First-principles data

Formula  Symmetry  Method  Electron DOS mass mde [m_0]  Effective conduction band density of states (300 K) [cm^-3]  CB1–CB2 separation [eV]  Effective mass of holes [m_0]  Density-of-states mass md* for holes [m_0]  Effective valence band density of states (300 K) [cm^-3]
C15H17IO3  P-1  r2SCAN+rVV10  6.6  4.2e+20  0.06  8.3  6.5  4.1e+20